When Pd20Sr3P6 (Fm-3m) is calculated with DFT (r2SCAN) (remark: metallic, and in good metals electrons carry most of the heat), the bulk over shear modulus is 3.85, the longitudinal sound speed is 4.58 km/s, the transverse sound speed is 2.01 km/s, the mean sound speed is 2.27 km/s, the Debye temperature is 268 K and the minimum lattice thermal conductivity is 0.75 W/(m K).
We ran DFT (r2SCAN) on CuGeAsSe (R3m) and found that its density of states within about 0.2 eV of the Fermi level is 0.130 states/eV per atom.